Simulation summary

orthorhombic CaZrNi10 (Pmmm) was studied in DFT-r2SCAN, where its E_form equals -0.18 eV per atom.